We ran r2SCAN+rVV10 on C14H18N12O8Zn (P-1) and found that its dNN(O–H) is 0.97 angstrom, its dNN(C–H) is 1.08 angstrom, its dNN(C–O) is 1.25 angstrom, its nearest-neighbour N–N distance is 1.31 angstrom, its dNN(C–N) is 1.33 angstrom and its dNN(Zn–O) is 2.07 angstrom.

When Cu₃Co₃S₈ (R3̄m, #166) is calculated with r2SCAN, the dNN(Co–S) is 2.24 angstrom and the dNN(Cu–S) is 2.24 angstrom.